Calculated properties

crystal & space group & functional & result \\
\hline
tetragonal Cu₂AgAsTe₄ & I4̄2m, No. 121 & r2SCAN & unit cell volume (16 atoms) 448.0 Å³ \\
orthorhombic GaIn₃Fe₆MnGeO₁₈ & Pnn2, No. 34 & r²SCAN+U & unit cell volume (Z = 2) 673.2 Å³ \\
orthorhombic Rh₂CaO₄ & Pnma, No. 62 & HSE06 & unit-cell volume (28 atoms) 299.6 Å³; volume per atom 10.70 Å³ \\
CaNi2Al & P4/mmm & LDA & unit cell volume 57.76 Å³; number of atoms in the cell 4; volume per atom 14.44 Å³ \\
Ca2BiScO6 & P21/c & r²SCAN+rVV10 & unit cell volume (Z = 2) 254.8 Å³; volume per atom 12.74 Å³ \\
hexagonal Cd₂Mg₃Sr & P6/mmm, No. 191 & PET-OMat-S (machine-learned potential) & cell volume (Z = 1) 160.1 Å³ \\
GaP & I4mm & SCAN & cell volume 71.77 Å³; number of formula units Z 2; volume per atom 17.94 Å³ \\
orthorhombic Ru₂LaGe₂N & Fmmm, No. 69 & HSE06 & volume of the conventional unit cell (24 atoms) 414.3 Å³; volume per atom 17.26 Å³ \\
tetragonal iron(III) vanadate (FeVO₄) & P4̄2₁m, No. 113 & r²SCAN+U & volume of the conventional unit cell (Z = 2) 119.9 Å³ \\
Hg3SSe2 & Cc & Stillinger-Weber (force field) & unit cell volume (Z = 4) 650.2 Å³; volume per atom 27.09 Å³ \\
monoclinic CaAsN & P2₁/m, No. 11 & rev-vdW-DF2 & volume of the unit cell 111.8 Å³; number of formula units Z 2 \\
In4BrSe2S & Cm & PBE & cell volume 478.0 Å³; number of atoms in the cell 16 \\
Sr2Mg4Pt3 & P-62m & r2SCAN & unit cell volume 809.6 Å³; number of atoms in the cell 36 \\
tetragonal TiCrSr₂O₆ & P4/mbm, No. 127 & r2SCAN & cell volume (Z = 2) 229.8 Å³ \\
rhombohedral Zn₂HgMgSe₄ & R3m, No. 160 & r2SCAN & unit cell volume (hexagonal axes) 605.5 Å³; number of formula units Z 3 \\
HgZn3Te4 & P3m1 & r2SCAN & volume of the conventional unit cell 241.9 Å³; number of atoms in the cell 8 \\
monoclinic Ta₃S₂O₂ & Pm, No. 6 & PBE & volume of the unit cell (Z = 2) 236.9 Å³ \\
trigonal PtCs₂C₂ & P3̄m1, No. 164 & PBE & cell volume (Z = 1) 150.8 Å³ \\
NbWS4 & P-6m2 & r²SCAN+rVV10 & unit cell volume (Z = 1) 113.2 Å³; volume per atom 18.86 Å³ \\
Cr3MnB2 & Fmm2 & r2SCAN & unit cell volume (Z = 4) 223.7 Å³; volume per atom 9.320 Å³ \\
hexagonal In₂PCl & P6̄m2, No. 187 & rev-vdW-DF2 & conventional cell volume 276.4 Å³; number of formula units Z 2 \\
tetragonal ZnCuAgSiSe₄ & I4̄, No. 82 & optPBE-vdW & unit cell volume (16 atoms) 380.2 Å³ \\
rhombohedral MoW₄Ta₂ & R3̄m, No. 166 & PBEsol & volume of the conventional unit cell (hexagonal axes, Z = 3) 338.1 Å³; volume per atom 16.10 Å³ \\
monoclinic KTeO₂F & P2₁/c, No. 14 & r2SCAN & unit-cell volume 1099 Å³; number of atoms in the cell 60; volume per atom 18.31 Å³ \\